Formula, Space group, experiment, Theory, Result
Se (elemental selenium), P3₂21, "Se (amorphous): shear modulus = 3.74 GPa (glass, listed for glass transition range), Young's modulus = 9.86 GPa (ultrasonic sound velocity), Poisson's ratio = 0.331 (298 K); Se (hexagonal, P3121): bulk modulus = 9.1 GPa (298 K); Se (phase not stated): density = 4.82 g/cm³ (given as specific gravity)", r2SCAN+rVV10, shear modulus 8.6 GPa; tensile modulus 22.1 GPa; transverse contraction ratio 0.28; density ρ 4.64 g cm⁻³; bulk modulus B 14.5 GPa; universal anisotropy index A^U 4.2
Sr7Cu4Tc6O21, C2/m, -, r2SCAN+U, shear modulus 67 GPa; tensile modulus 174 GPa
Ni3Cu, R-3m, -, r2SCAN, shear modulus 91.9 GPa; tensile modulus 240 GPa; transverse contraction ratio 0.30; density ρ 9.28 g cm⁻³; bulk modulus B 204 GPa; universal anisotropy index A^U 1.0
RuC (ruthenium monocarbide), F4̄3m, -, r2SCAN+rVV10, shear modulus 72.2 GPa; tensile modulus 200 GPa